Calculated properties

crystal  functional  remark  static dielectric constant
amorphous zirconium barium oxynitride (Zr$_{0.53}$Ba$_{0.47}$O$_{0.931}$N$_{0.399}$)  r2SCAN meta-GGA  a learned potential made the glass  19.095
a-Hf$_{0.76}$Ti$_{0.13}$Al$_{0.11}$O$_{x}$  r2SCAN meta-GGA  a learned potential made the glass  19.200
a-Si$_{0.76}$Na$_{0.24}$O$_{x}$  r2SCAN meta-GGA  a learned potential made the glass  5.125
a-NbTaO$_{x}$ (Nb:Ta = 59:41)  r2SCAN meta-GGA  a learned potential made the glass  21.917